Simulation summary

sodium iron double molybdate (NaFeMo₂O₈) (C2/c, no. 15) (at 300 K) was studied in r2SCAN+U, where its constant-volume heat capacity equals 2.12 MJ/(m³ K).

Within r2SCAN+rVV10, Pt(SO4)2 (C2/m) (at 300 K) is found to have a constant-volume heat capacity of 2.03 MJ/(m³ K).

blossite (copper pyrovanadate) (at 300 K) was studied in DFT-r2SCAN, where its constant-volume heat capacity equals 2.41 MJ/(m³ K).

Within DFT-r2SCAN, Lu2(CN2)3 (R-3c) (at 300 K) is found to have a constant-volume heat capacity of 1.79 MJ/(m³ K).

marinite lithium manganese sulfate (at 300 K) was studied in r2SCAN+U, where its constant-volume heat capacity equals 2.25 MJ/(m³ K).

Within DFT-r2SCAN, strontium azide (Sr(N₃)₂) (Fddd, no. 70) (at 300 K) is found to have a constant-volume heat capacity of 1.89 MJ/(m³ K) and a size of cubic forces relative to harmonic forces in per cent for classical thermal motion of 18.